1. Ge₄Si₃Ta [P4̄m2]: GFN1-xTB (tight binding) conventional cell volume (Z = 1) 180.2 Å³
2. GeS₂Se₄Sn₂ [P3m1]: PET-OMAD-S+D3(BJ) (machine-learned potential) (remark: doubtful: it relaxed to a cell whose proportions differ from the given one's by over 8%) conventional cell volume (Z = 1) 194.4 Å³, volume per atom 21.60 Å³
3. LuY3Bi8Ta4O28 [P2/m]: r2SCANh conventional cell volume 633.2 Å³, number of formula units Z 1
4. AlCu₂O₈Sc₃ [R3̄m]: DFT (PBEsol) conventional cell volume (hexagonal axes, 42 atoms) 469.1 Å³
5. Al6NP5 [C222]: SevenNet-0 (machine-learned potential) conventional cell volume (24 atoms) 447.2 Å³
6. Dy₂GaSn [P2₁/m]: r2SCAN+rVV10 conventional cell volume 200.6 Å³, number of formula units Z 2
7. CMoSnTi [Pmm2]: DFT (PBEsol) conventional cell volume 69.07 Å³, number of formula units Z 1
8. Ni₂O₇V₂ [P2₁/c]: r2SCAN+U conventional cell volume 499.8 Å³, number of formula units Z 4, volume per atom 11.36 Å³
9. SeSi [Cmc2₁]: HSE06+D3 (remark: doubtful) conventional cell volume 201.4 Å³, number of formula units Z 4, volume per atom 25.18 Å³
10. AuCl3 [P21/c]: r2SCAN+D4 conventional cell volume 424.2 Å³, number of atoms in the cell 16, volume per atom 26.51 Å³
11. ordered In₀.₅Ga₀.₅Se [P6₃mc]: PBE+D3(BJ) conventional cell volume (8 atoms) 215.3 Å³
12. CdCo₃O₄ [R3m]: DFT (PBEsol) (remark: not the ground state) conventional cell volume (hexagonal axes, 24 atoms) 286.6 Å³, volume per atom 11.94 Å³
13. Mg7Nb18O36 [Pm]: DFT (PBEsol) conventional cell volume 704.6 Å³, number of atoms in the cell 61
14. K2AgP [Cmcm]: DFT (r2SCAN) conventional cell volume 450.6 Å³, number of formula units Z 4
15. Ga₂InN₃ [Cmc2₁]: DFT (PBEsol) conventional cell volume 301.8 Å³, number of atoms in the cell 24
16. AlSeTe₃TlZn [P1]: AM05 conventional cell volume (Z = 1) 215.8 Å³, volume per atom 30.83 Å³
17. K₂MnO₄V [I4̄]: DFT (r2SCAN) conventional cell volume 251.4 Å³, number of atoms in the cell 16
18. ordered Mg₀.₂Zn₀.₈ [I4/m]: MACE-MPA-0 (machine-learned potential) conventional cell volume 161.3 Å³, number of atoms in the cell 10
19. Cu₂O₁₄Sr₉Zn₄ [C2/m]: DFT (r2SCAN) conventional cell volume (58 atoms) 892.6 Å³
20. C₈H₈N₄O₂ [P2₁/c]: r2SCAN+D3(BJ) conventional cell volume (Z = 2) 382.6 Å³
21. C₄NbSiZr₂ [P3m1]: N12 conventional cell volume (Z = 1) 110.1 Å³
22. Al₃Mn [P6̄m2]: DFT (r2SCAN) conventional cell volume (Z = 7) 418.6 Å³
23. Si₅Tc₃U₂ [P4/mnc]: DFT (r2SCAN) conventional cell volume 658.4 Å³, number of atoms in the cell 40, volume per atom 16.46 Å³
24. Ba₃Pt₃Si₂₀Sr [Pm3̄n]: DFT (r2SCAN) conventional cell volume 1106 Å³, number of formula units Z 2